monoclinic sodium chromium zirconium sulfide (Na<sub>3</sub>Cr<sub>2</sub>ZrS<sub>6</sub>) (C2/m) by r²SCAN → magnetic moment 0.00 μB/formula unit
orthorhombic intermetallic VZn<sub>5</sub>Pt<sub>3</sub> (Imm2) by vdW-DF2 (remark: another spin order may be lower) → total magnetic moment 2.02 μB per formula unit
MnPSe4 (C2/m) by GAM → magnetic moment 2.44 μB per formula unit
tetragonal scandium tantalum osmium boride (Sc<sub>2</sub>TaOs<sub>5</sub>B<sub>2</sub>) (P4/mbm) by r²SCAN → magnetic moment 0.00 μB/formula unit